First-principles data

r²SCAN predicts that Na3CeNp2N6 (C2/m) has a states at the Fermi level of 0.086 per eV per atom.

r²SCAN+rVV10 gives Si2Te3 (P-31m, no. 162) a vibrational free energy (50 K) of 29 meV/atom, a vibrational free energy (100 K) of 23 meV/atom, a vibrational free energy (200 K) of 0.0 meV/atom, a vibrational free energy (298 K) of -34 meV/atom, a vibrational free energy (600 K) of -182 meV/atom and a vibrational free energy (1000 K) of -437 meV/atom.

HSE predicts that oxygen-site nitrogen (N_O) in zincite (ZnO) has a transition level above valence band (+1/0) of 0.38 eV, a transition level below conduction band (+1/0) of 2.15 eV, a transition level above valence band (0/-1) of 1.38 eV and a transition level below conduction band (0/-1) of 1.14 eV. Experimentally, ZnO (P63mc) has a defect level above the valence band of 1.46 eV (for N, deep acceptor, (0/-1) transition, N on O site, photoluminescence) and a defect level above the valence band of 180 meV (for N, acceptor, photoluminescence).

r²SCAN+rVV10 gives TlCu2SnBr8 (P-1, no. 2) an energy above hull of 54 meV/atom, a cohesive energy of 2.77 eV/atom, a density of 4.93 g/cm³ and a formation energy with spin-orbit coupling of -0.590 eV/atom.

r²SCAN gives LaIr2SnAs (P4/nmm, no. 129) a formation energy of -0.81 eV per atom.

HSE06+SOC predicts that free holes in Bi3ScS6 (P21/m, no. 11) has a Seebeck coefficient at 300 K (doping 1e+18 per cm³) of 508 μV/K, a Seebeck coefficient at 300 K (doping 1e+19 per cm³) of 312 μV/K, a Seebeck coefficient at 300 K (doping 1e+20 per cm³) of 134 μV/K and a Seebeck coefficient at 300 K (doping 1e+21 per cm³) of 46 μV/K.

r²SCAN gives Ca4RuN4 (P-1, no. 2) a bulk modulus of 99 GPa.

r²SCAN, against HSE06's band edges predicts that the hydrogen interstitial (H_i) in Be4PoTe3 (I-42m, no. 121) has a defect's donor level, below the conduction-band bottom of 1.68 eV, a defect's deepest level, from the nearer band edge of 0.68 eV, a defect's acceptor level, above the valence-band top of 0.68 eV and a formation energy of interstitial H⁺ at the valence-band top of 1.48 eV.

Meep, on r²SCAN predicts that La3ZrPd12 (Im-3m, no. 229) has a wire-grid extinction ratio at 248 nm of 30.8 dB and a wire-grid transmittance at 248 nm of 48 %.

r²SCAN gives NbMoFe4 (F-43m) a mean Bader charge (Nb) of 1.01 e, a mean Bader charge (Mo) of 0.11 e and a mean Bader charge (Fe) of -0.28 e.

r²SCAN+rVV10 predicts that Au(001) on YOF(0001) (rhombohedral oxyfluoride structure) (remark: this method failed a lab check: a work of adhesion's change between two substrates) has a work of separation of 0.46 J/m², a work of adhesion (at most twice the metal's surface energy) of 0.46 J/m² and a contact angle of 132 degrees.

r²SCAN+U gives LiTi3O6 (Cm, no. 8) a hole mass (along b) of 2.5 m_e and a hole mass (at 15° from [10−1]) of 14 m_e.